{"compound": "trigonal Y2O2(CN2)", "space_group": "P-3m1", "method": "r2SCAN+D4", "electric field gradient V_zz at the N site [10²¹ V/m²]": 1.50, "asymmetry parameter of the electric field gradient at the nitrogen site": 0.00, "highest ¹⁴N NQR frequency [MHz]": 0.558}